DFT results

CuAgB2S4 [I-4] by r²SCAN+D4 → unit cell volume 239.6 Å³, number of atoms in the cell 16
MgZnO2 [P3m1] by SevenNet-0 (machine-learned potential) → unit cell volume 49.24 Å³, number of formula units Z 1
NbCrC2 [P4/mmm] by DFT-PBEsol → unit cell volume 39.78 Å³, number of atoms in the cell 4, volume per atom 9.946 Å³
Ti2Rh2Co3Ni [Fmmm] by r²SCAN+rVV10 → unit cell volume (32 atoms) 385.2 Å³
Ba3Pb2PaO9 [P-3m1] by DFT (r2SCAN) → unit cell volume (15 atoms) 253.5 Å³
Sc2In3GaN6 [C2/m] by DFT-PBEsol → unit cell volume (Z = 2) 278.2 Å³
orthorhombic thallium(I) iodide by PET-MAD-S 1.6 (machine-learned potential) → unit cell volume 320.9 Å³, number of formula units Z 4
Hf6TeO14 [P-1] by DFT (r2SCAN) → unit cell volume (42 atoms) 508.6 Å³
delafossite ScAgO2 [R-3m] by DFT-PBEsol → unit cell volume (hexagonal axes, Z = 3) 162.9 Å³
CsK2Tl3F6 [C2/m] by DFT (r2SCAN) → unit cell volume 524.6 Å³, number of atoms in the cell 24
SrCaB4C4 [I422] by SG4 → unit cell volume 220.3 Å³, number of formula units Z 2
Ca2Ga2S5 [P-3m1] by r²SCAN+D3(BJ) → unit cell volume (9 atoms) 201.5 Å³, volume per atom 22.39 Å³
SrCu4Sb2 [R-3m] by PET-OMat-S (machine-learned potential) → unit cell volume (hexagonal axes) 412.4 Å³, number of formula units Z 3
Rb2NbBr2I4 [I4/mmm] by DFT (r2SCAN) → unit cell volume (18 atoms) 712.0 Å³, volume per atom 39.55 Å³
La18Mn8ZnSb36 [C2] by DFT (r2SCAN) → unit cell volume 3718 Å³, number of formula units Z 2, volume per atom 29.51 Å³
PbAu2F8 [I422] by DFT (r2SCAN) → unit cell volume (22 atoms) 369.8 Å³
GaAl4As3Sb2 [R3m] by PET-OMat-S (machine-learned potential) → unit cell volume (hexagonal axes, 30 atoms) 782.7 Å³, volume per atom 26.09 Å³
La2LuV3O12 [C2/c] by DFT (r2SCAN) → unit cell volume 915.1 Å³, number of atoms in the cell 72, volume per atom 12.71 Å³
Mn2P2O7 (manganese(II) pyrophosphate) [P2_1/c] by DFT-PBEsol → unit cell volume (22 atoms) 248.4 Å³, volume per atom 11.29 Å³
Na3Lu(CO3)3 [Ama2] by DFT (r2SCAN) → unit cell volume (Z = 4) 736.0 Å³, volume per atom 11.50 Å³
ZrTi2PdSi4 [Pm] by DFT-PBEsol → unit cell volume 121.9 Å³, number of formula units Z 1
C28H18P6 [P-1] by r²SCAN+D3(BJ) → unit cell volume 625.9 Å³, number of formula units Z 1
IrPdO2 [R-3m] by r²SCAN+rVV10 → unit cell volume (hexagonal axes, 12 atoms) 149.5 Å³
CsAgCl2 [P4/nmm] by hybrid DFT (HSE06) → unit cell volume 260.9 Å³, number of formula units Z 2
Ca3Ag2Zn [P2/m] by DFT-PBEsol → unit cell volume 143.7 Å³, number of atoms in the cell 6
Zr8C4O [P-4m2] by SevenNet-0 (machine-learned potential) → unit cell volume 209.0 Å³, number of atoms in the cell 13, volume per atom 16.08 Å³
Ru2Mo [P-3m1] by DFT-PBEsol → unit cell volume (3 atoms) 42.83 Å³
CaAl2O4 (monocalcium aluminate) [P2_1/m] by PET-OMat-S (machine-learned potential) → unit cell volume (Z = 2) 149.1 Å³
CoAlF5 [Immm] by PBE0 → unit cell volume (Z = 2) 163.2 Å³, volume per atom 11.66 Å³
Ru2PtCuAl2 [C2] by AM05 → unit cell volume (12 atoms) 161.6 Å³, volume per atom 13.46 Å³
CdTa2O6 [Aea2] by DFT (r2SCAN) → unit cell volume 445.3 Å³, number of atoms in the cell 36
Fr3Y2LuS6 [C2/m] by DFT-PBEsol → unit cell volume (Z = 2) 678.2 Å³